formula & symmetry & method & result \\
\hline
NbCo$_{4}$Mo$_{5}$ & P4/mmm & GAM & unit-cell volume (10 atoms) 142.6 Å³ \\
HfZr$_{2}$PbO$_{8}$ & I-42m & SevenNet-l3i5 (machine-learned potential) & cell volume V 287.3 Å³; number of atoms in the cell 24 \\
BaSrZnWO$_{6}$ & F-43m & r²SCAN+rVV10 & unit cell volume (40 atoms) 515.2 Å³; volume per atom 12.88 Å³ \\
ordered ZnS$_{0.75}$Se$_{0.25}$ & Pm & PET-OMAD-S (machine-learned potential) & volume of the unit cell 319.3 Å³; number of atoms in the cell 16 \\
La$_{8}$NiIr$_{5}$ & I-4 & r2SCAN meta-GGA & unit cell volume (Z = 2) 725.2 Å³ \\
Mn$_{3}$CuN & P4/mmm & r2SCAN meta-GGA & unit-cell volume (Z = 1) 60.85 Å³; volume per atom 12.17 Å³ \\
TaFeAgO$_{6}$ & P312 & DFT (PBEsol) & conventional cell volume (Z = 1) 100.7 Å³; volume per atom 11.19 Å³ \\
LaTaSbO & P4/nmm & DFT (PBEsol) & cell volume V (Z = 2) 166.1 Å³ \\